Simulation summary

BaGeSiS₄ (110) surface [P2₁/m], outermost layer S, subsurface S and BaGe / r2SCAN+rVV10 / surface energy σ: 0.37 J/m^2
Mg₂Ir₃Sn [P-3m1] / r²SCAN / reflectance at a wavelength of 450 nm: 49 % / reflectance at a wavelength of 550 nm: 51 % / reflectance at a wavelength of 633 nm: 52 % / reflectance at a wavelength of 650 nm: 52 %